DFT results

RbNi14Cu7Zn5Te2 in #99 by r2SCAN -> density 8.26 g/cm3, signed distance to the hull of all other phases (positive above) 68 meV per atom, cohesive energy per atom 3.75 eV atom⁻¹, density of states at the Fermi energy 0.50 per eV per atom